Calculated properties

Formula; Symmetry; Functional; Result
Si2Ta3Zr; Fmm2; MACE-MPA-0 (machine-learned potential); "conventional cell volume (24 atoms) 405.9 Å³; volume per atom 16.91 Å³"
Mg6TiO8; Fm-3m; PBEsol; "conventional cell volume 600.4 Å³; number of atoms in the cell 60; volume per atom 10.01 Å³"
Ir2NiAg3; C2/m; MACE-MPA-0 (machine-learned potential); "conventional cell volume 184.9 Å³; number of atoms in the cell 12"
CoGe4Mn3; R3; r2SCAN; "conventional cell volume (hexagonal axes) 324.5 Å³; number of formula units Z 3"
Cl6MgMo; R-3; TM; "conventional cell volume (hexagonal axes) 528.6 Å³; number of formula units Z 3"
cubic HgTe; F-43m; PBEsol; "conventional cell volume 276.9 Å³; number of formula units Z 4"
C2S8Sc9; P-1; r2SCAN; conventional cell volume (19 atoms) 330.6 Å³
Li2NbBiO6; R3; PBE; conventional cell volume (hexagonal axes, Z = 3) 369.1 Å³
IrLi4O4; P2/m; r2SCAN; "conventional cell volume 84.96 Å³; number of atoms in the cell 9"
hcp Ta; -; PET-MAD-S 1.6 (machine-learned potential); "conventional cell volume 37.01 Å³; number of atoms in the cell 2"
AsNi5Zn2; I4/mmm; r2SCAN+rVV10; conventional cell volume (16 atoms) 180.3 Å³
As4Ba3Sr2; Cmc21; r2SCAN; "conventional cell volume 1197 Å³; number of formula units Z 4"
GePt3; I4/mcm; r2SCAN; conventional cell volume (Z = 8) 506.2 Å³
S2V; P-3m1; PBE+D3(BJ); "conventional cell volume 47.84 Å³; number of formula units Z 1"
N2UZr; R-3m; HSE06; "conventional cell volume (hexagonal axes) 157.9 Å³; number of atoms in the cell 12"
Hf5IrAl2; I4/mcm; r2SCAN; conventional cell volume (Z = 4) 639.0 Å³
BaCaO8Sc4; F-43m; HSE06; "conventional cell volume 797.2 Å³; number of atoms in the cell 56"
Co6Nb2Ta5; R-3m; r2SCAN; conventional cell volume (hexagonal axes, Z = 3) 552.6 Å³
beta-Sn3N4; P63/m; PBE; "conventional cell volume 240.2 Å³; number of atoms in the cell 14; volume per atom 17.16 Å³"
hexagonal Na3P; -; PBEsol; "conventional cell volume (8 atoms) 184.4 Å³; volume per atom 23.05 Å³"
NaNbO2; P63/mmc; r2SCAN; conventional cell volume (8 atoms) 87.12 Å³
Ba3Pd3Zn3CdSi2; Cm; N12; conventional cell volume (24 atoms) 571.2 Å³
CMnN2; R-3m; PBEsol; "conventional cell volume (hexagonal axes) 130.1 Å³; number of atoms in the cell 12"
GeBiSbTe4; C2/m; PET-MAD-S 1.6 (machine-learned potential); conventional cell volume (28 atoms) 860.5 Å³